Simulation summary

formula  symmetry  system  method  remark  result
CrVO4-type InPO4  Cmcm  at 600 K  r2SCAN  -  phonon thermal conductivity in the a direction inside one 100 nm grain 4.8 W/(m·K); lattice contribution to the thermal conductivity along b within one grain of size 100 nm 2.5 W/(m·K); lattice contribution to the thermal conductivity along c within one grain of size 100 nm 3.4 W/(m·K)
rhombohedral Sr₂PdCu  R3m  -2% biaxial strain in the (11-20) plane  r2SCAN  -  lowest q = 0 optical phonon frequency ν_opt (minus sign if imaginary) 72.72 1/cm
orthorhombic N₄I  Pna2₁  -  r2SCAN+rVV10  -  partial DOS of N 2p states at EF per eV and N atom 0.00; partial DOS of I 5p states at EF per eV and I atom 0.23
monoclinic Zn₂MnTeO₆  C2/c  at 300 K  r2SCAN+U  -  κph 9.0 W/(m·K); isotopically pure lattice thermal conductivity 9.0 W/(m·K); lattice thermal conductivity at a crystallite size of 100 nm 4.5 W/(m·K); thermal diffusivity α (lattice only) 3.3 mm²/s; constant-volume heat capacity 2.68 MJ/(m³ K); heat-capacity-weighted mean anharmonic linewidth relative to frequency (%) 1.9
monoclinic KCdBe₂F₈  C2/m  -  HSE06  -  theoretical Eg 2.73 eV
film of BaS₃ (101) (P4̄2₁m) on KTbS₂ (0001) (R3̄m)  -  -  r2SCAN+rVV10 with HSE06 band edges  4f levels left out  valence-band offset (BaS₃ minus KTbS₂) 0.34 eV; conduction-band offset (BaS₃ minus KTbS₂) -0.35 eV
yavapaiite-type BaGe(PO₄)₂  C2/m  at 300 K  r2SCAN  -  κL,a 3.0 W/(m·K); κL,b 5.0 W/(m·K); κph ∥ c 2.4 W/(m·K)
tetragonal NaAlGe  P4/nmm  -  revTPSS  -  longitudinal sound speed 4.69 km/s; shear wave velocity 2.70 km/s; θD 322 K
orthorhombic Ta₆Mn₅Co  Immm  -  r2SCAN  -  main component Vzz of the EFG tensor at Co 0.68 ×10²¹ V/m²; ηQ(Co) 0.13; absolute value of eQV_zz/h at the cobalt nucleus 6.89 MHz; highest nuclear quadrupole resonance frequency of cobalt 1.47 MHz
orthorhombic AcCmZr₂O₇  Imma  -  r2SCAN  -  energy separation to the next valence band of the same spin 0.36 eV
monoclinic Co₆BP  C2  -  r2SCAN  -  density of electronic states at εF 0.58 per eV per atom
orthorhombic Sc₆Co₅Pt  Cmmm  -  r2SCAN  -  ρ × λ (worst axis) 16.9 ×10⁻¹⁶ Ω m²; degree of transport spin polarisation 61 %
orthorhombic VP₂O₇  Fdd2  -  r2SCAN+U  -  E_above_hull 28 meV/atom; ρ 2.91 g/cc
hexagonal MgMoB₄  P6/mmm  -  r2SCAN  -  intraband plasma frequency 5.01 eV; root mean square (RMS) electron velocity on the Fermi surface 7.41 ×10⁵ m/s; figure of merit ρ0λ 14.7 ×10⁻¹⁶ Ω m²; smallest intraband plasma frequency 3.27 eV; Drude plasma energy (maximum over directions) 5.68 eV; resistivity–mean free path product along the best axis 11.5 ×10⁻¹⁶ Ω m²
orthorhombic Ba₃AcMn₂O₈  Amm2  -  r2SCAN+U  -  nearest-neighbour Mn–O distance 1.91 Å; nearest-neighbour Ac–O distance 2.60 Å; nearest-neighbour Ba–O distance 2.66 Å
monoclinic Ca₃Ni₄Zn₂  C2/m  -  r2SCAN  -  bulk modulus B0 71 GPa
Sn3TeSe8  R-3m  Co on Sn's site, in the growth that favours it most  r2SCAN+rVV10 with HSE06 band edges  -  defect formation energy at the valence band maximum (q = +1) 0.89 eV; defect formation energy at the valence band maximum (q = 0) 0.54 eV; defect formation energy at the valence band maximum (q = -1) 0.72 eV
BaMoO4  I41/amd  -  r2SCAN  -  electron Fröhlich coupling constant 4.10; conduction-band polaron binding energy 172 meV; electron polaron effective mass 3.0 m0; effective longitudinal optical phonon frequency 40 meV
trigonal manganese(II) hexacyanoosmate(II) (Mn₂Os(CN)₆)  P3̄1m  189Os Mössbauer spectrum  r2SCAN  -  Os IS (vs. 189Ir source) -0.16 mm/s
monoclinic cadmium orthogermanate (Cd₂GeO₄)  C2/m  -  PBEsol  -  orientationally averaged effective hole mass (harmonic average) 1.397 m0; G_Hill 34.66 GPa; E_Hill 94.16 GPa; polycrystalline Poisson's ratio ν (Hill average) 0.358; longitudinal acoustic velocity (polycrystalline average) 4.636 km/s
orthorhombic Mg₂InPN₄  Pmn2₁  -  r2SCAN  -  rms displacement u_rms of P along [100] at T = 298 K 0.054 Å; rms displacement u_rms of P along [010] at T = 298 K 0.054 Å; √⟨u_c²⟩ of P at 298 K 0.054 Å; rms displacement u_rms of N along [100] at T = 298 K 0.068 Å; rms displacement u_rms of N along [010] at T = 298 K 0.066 Å; √⟨u_c²⟩ of N at 298 K 0.069 Å
Ag5GaAl2  Pbam  -  r2SCAN  -  color coordinate L* 88; CIELAB a* 0.00; CIE 1976 b* coordinate 0.00; C*ab 0.00
tetragonal Hg₄BeSe₅  I4̄  -  r2SCAN+rVV10  -  electron density-of-states effective mass 0.023 m0; conduction band effective density of states Nc at 300 K 8.9e+16 cm^-3; energy difference between the first and second conduction bands 2.92 eV; hole effective mass 0.68 m0; mdh* 1.4 m0; Nv at 300 K 4.2e+19 cm^-3
monoclinic Tm₅V₂O₁₂  C2/m  -  r2SCAN+U shifted to the HSE06 gap  4f levels left out  long-wavelength index of refraction 2.26; ε_inf 5.11; long-wavelength birefringence 0.330; birefringence at 589 nm 2.201; energy at which direct absorption first reaches 1 per micrometre 1.97 eV; theoretical excess of the optical onset over the energy gap 0.02 eV